compound & symmetry & case & theory & result \\
\hline
Pm$\bar{3}$m TbMg(110)/Pnma trinickel boride (011) interface & - & - & r2SCAN+rVV10 & work of separation 4.08 J m-2; shortest distance across the interface 2.45 angstrom; work function difference (TbMg minus Ni$_{3}$B) -1.14 eV \\
NiCu$_{2}$Au$_{4}$ & I4/mmm & - & r2SCAN & volume-specific absorption cross-section σ$_{abs}$/V of a small sphere in H₂O (400–700 nm) 19 μm²/μm³; volume-specific absorption cross-section σ$_{abs}$/V of a small sphere in H₂O (700–1350 nm) 5.3 μm²/μm³ \\
SnPO$_{3}$F & P2$_{1}$/c & O-on-F antisite ($\mathrm{O_{F}}$), Δμ at the growth limit of lowest defect ΔH$_{f}$ & r2SCAN+rVV10 with HSE06 band edges & defect formation energy at mid-gap 0.61 eV \\
Mo$_{2}$Se$_{3}$S & P3m1 & p-type carriers & HSE06+SOC & peak thermoelectric power factor per relaxation time at 300 K for a thermopower magnitude of 100 μV/K or more 3.8 ×10¹⁰ W/(m K² s) \\